Computed values

* Na3NbO4 [P2/c, #13]: r2SCAN with spin–orbit coupling SOC-induced valence-band spin splitting 0.00 meV, linear-in-k valence-band spin-splitting parameter 0.00 eV Å, spin splitting of the conduction band 0.00 meV, CB spin-splitting coefficient α 0.00 eV Å
* HgPdBr6 [C2/m, #12]: r2SCAN with spin–orbit coupling SOC-induced valence-band spin splitting 0.00 meV, linear-in-k valence-band spin-splitting parameter 0.00 eV Å, spin splitting of the conduction band 0.00 meV, CB spin-splitting coefficient α 0.00 eV Å